DFT results

r²SCAN predicts that RhPTe [Pca21] has a cell volume (12 atoms) of 224.3 Å³.

GGA-PBEsol gives TaNbN2 [Imm2, no. 44] a unit cell volume of 85.19 Å³ and a number of formula units Z of 2.

r²SCAN predicts that ζ-Cu10Sn3 [P63/m, no. 176] has a cell volume of 360.6 Å³ and a number of formula units Z of 2.

HSE gives SiP2O7 [P63/m, no. 176] a unit cell volume (Z = 2) of 234.0 Å³.